Calculated properties

Within r2SCAN meta-GGA, Mg2Pd6Ag (P42/mnm, tetragonal) is found to have a shortest Mg–Pd bond length of 2.73 Å and a shortest Pd–Ag bond length of 2.76 Å.